{"formula": "TlInS2-III", "sg": "P6_3/mmc", "xc": "r2SCAN+rVV10", "modulus of rigidity [GPa]": 27, "modulus of elasticity in tension [GPa]": 70}
{"formula": "yavapaiite-type BaGe(PO4)2", "sg": "C2/m", "xc": "r2SCAN meta-GGA", "bulk modulus B_0 [GPa]": 82}
{"formula": "La2AgGaSe5", "sg": "Cmc2_1", "xc": "r2SCAN + SOC", "spin-orbit-induced spin splitting in the valence band [meV]": 18, "spin splitting Δ_CB [meV]": 0.00, "spin-splitting parameter α of the conduction band [eV Å]": 0.24}
{"formula": "Er2CuB4O10", "sg": "P2_1/c", "case": "at 600 K", "xc": "r2SCAN meta-GGA", "upper cut-off frequency enclosing 50% of the integrated spectral thermal conductivity κ(ω) for 100 nm grains [cm^-1]": 86, "upper cut-off frequency enclosing 90% of the integrated spectral thermal conductivity κ(ω) for 100 nm grains [cm^-1]": 791}
{"formula": "Rb3Ta(O2)4", "sg": "I-42m", "case": "CB electrons", "xc": "r2SCAN + SOC", "thermopower at room temperature for a doping level of 1e+18 cm⁻³ [μV K⁻¹]": -612, "thermopower at room temperature for a doping level of 1e+19 cm⁻³ [μV K⁻¹]": -414, "thermopower at room temperature for a doping level of 1e+20 cm⁻³ [μV K⁻¹]": -224, "thermopower at room temperature for a doping level of 1e+21 cm⁻³ [μV K⁻¹]": -78}
{"formula": "DyBiO2Cl2", "sg": "Pmma", "xc": "HSE06 hybrid DFT", "remark": "4f moments left out", "magnetic moment [μB/atom]": 0.00}
{"formula": "SrCu2O4", "sg": "I41/a", "case": "+3.6% shear strain between [110] and [001]", "xc": "DFT (PBEsol)", "remark": "doubtful: two programs disagree under PBEsol", "hole effective mass m_h* harmonically averaged over directions [m_e]": 5.002}
{"formula": "Cu3In2", "sg": "P-3m1", "case": "(0001)-oriented surface, 5.4 Å film", "xc": "HSE06 hybrid DFT", "remark": "doubtful: it includes the strain energy of another functional's geometry", "specific surface energy [J/m²]": 0.87}
{"formula": "GaHfS", "sg": "P4/nmm", "xc": "r2SCAN meta-GGA", "DOS(E_F) (with SOC) [per eV per atom]": 0.36}
{"formula": "FePdSbO6", "sg": "P-31c", "xc": "r2SCAN+U shifted to the HSE06 gap", "n(E ⊥ c) at 589 nm": 2.71, "refractive index for 589 nm light polarised parallel to the c-axis": 2.55}
{"formula": "AcVO4", "sg": "P2_1/c", "xc": "r2SCAN+U", "V/N [A^3/atom]": 14.9}
{"formula": "CdS (10-10) (P6_3mc) deposited on SnO2 (110) (P4_2/mnm)", "xc": "r2SCAN+rVV10", "work of separation per unit area [J/m²]": 1.21, "shortest film–substrate distance [Å]": 2.17, "interface dipole Δ [eV]": -0.985}
{"formula": "ordered In2.5Ga0.5AsBi2", "sg": "C2", "xc": "r2SCAN meta-GGA", "formation enthalpy [eV per atom]": -0.15}
{"formula": "CuSeF", "sg": "Pmn2_1", "xc": "r2SCAN meta-GGA", "mean atoms-in-molecules (AIM) charge on Cu [e]": 0.90, "mean atoms-in-molecules (AIM) charge on Se [e]": -0.15, "mean atoms-in-molecules (AIM) charge on F [e]": -0.75}
{"formula": "CsTl2AlF6", "sg": "R-3m", "xc": "HSE06 hybrid DFT", "calculated energy gap [eV]": 5.75}
{"formula": "N", "sg": "P42/mnm", "xc": "rev-vdW-DF2", "ρ [g/cm^3]": 1.06, "energy above the lowest-energy combination of other phases [meV/atom]": -47, "experimental value": "N2 (cubic, Pa-3): density = 1.03 g/cm³"}
{"formula": "NpPu2F11", "sg": "Ibam", "xc": "r2SCAN+U", "density of electronic states at ε_F [per eV per atom]": 0.43}
{"formula": "ZrRh6Ge4", "sg": "P-6m2", "xc": "r2SCAN meta-GGA", "ρλ product along the least favorable axis [×10⁻¹⁶ Ω m²]": 24.8}
{"formula": "Li2CuBrCl2", "sg": "Cmc2_1", "xc": "r2SCAN meta-GGA", "electron effective mass for density of states calculations [m_e]": 0.43, "N_c at room temperature [cm⁻³]": 7e+18, "energy offset of the second conduction band from the first [eV]": 1.65, "valence-band hole effective mass [m_e]": 14, "density of states effective mass of holes [m_e]": 23, "effective valence band density of states (300 K) [cm⁻³]": 2.8e+21}
{"formula": "Sr3Zn2P4", "sg": "C2/m", "xc": "r2SCAN + SOC", "remark": "The undoped crystal's own electrons and holes change the coefficient by 10 μV/K or more up to 10²⁰ per cm³ at 300 K, up to 10²⁰ at 600 K and up to 10²⁰ at 900 K, and the second set's often at heavier doping and lower temperature too. Those values, of which some even have their sign reversed, hang on the overlap, and on giving electrons and holes the same relaxation time. r2SCAN can close a real gap. HSE06 gives these bands a gap of 0.26 eV", "equilibrium electron-hole pair density of the undoped crystal at room temperature [cm⁻³]": 5.1e+19, "equilibrium electron-hole pair density of the undoped crystal at 600 K [cm⁻³]": 8.7e+19, "equilibrium electron-hole pair density of the undoped crystal at 900 K [cm⁻³]": 1.3e+20}
{"formula": "CdI2-type ZrTe2", "case": "+2% uniaxial strain along [11-20], other dimensions held", "xc": "DFT (PBEsol)", "electronic density of states near the Fermi level (within about 0.2 eV) [states/eV per atom]": 0.314, "average v_F [10⁵ m/s]": 4.121}
{"formula": "Al2Sn2S5", "sg": "Pna2_1", "xc": "r2SCAN meta-GGA", "remark": "signs depend on the cell's orientation", "piezoelectric constant e15 [C m⁻²]": 0.14, "piezoelectric constant e24 [C m⁻²]": -0.02, "piezoelectric constant e31 [C m⁻²]": 0.24, "piezoelectric constant e32 [C m⁻²]": -0.06, "piezoelectric constant e33 [C m⁻²]": -0.78}
{"formula": "Nb4Mo11B20", "sg": "Immm", "xc": "r2SCAN meta-GGA", "ε″ (interband, 0.5 eV)": 86, "ε″ (interband, 0.75 eV)": 77, "ε″ (interband, 1 eV)": 58, "ε″ (interband, 1.25 eV)": 45, "ε″ (interband, 1.5 eV)": 37, "ε″ (interband, 2 eV)": 20}
{"formula": "Bi3Cu2Sb3O14", "sg": "C2/m", "xc": "r2SCAN+U", "Cu–O nearest-neighbor distance [Å]": 1.88, "Sb–O nearest-neighbor distance [Å]": 1.94, "Bi–O nearest-neighbor distance [Å]": 2.38}